First-principles data

Q: What does r2SCAN+rVV10 give for the (100) surface of MnGa2O4 (Fd-3m)?
A: The surface semilocal EA is 3.20 eV and the surface semilocal ionization energy is 4.94 eV.

Q: What does AM05 give for a (10-10)-oriented film of La₃Pd₆Zn₂Al (thickness: approx. 10 Å, indexing: ordered cell)?
A: The work function Φ is 2.94 eV.

Q: What does GGA-PBEsol give for Cs2SnTeO6 (R3)?
A: The heat of formation is -1.53 eV per atom.

Task: estimate the r2SCAN+U result for BaTm₂CuO₅ (Pnma, No. 62) (remark: 4f levels left out).
Answer: energy above the hull (EAH) 0.0 meV/atom, D_calc 8.68 g/cm3 and net non-4f magnetic moment 0.00 μB per formula unit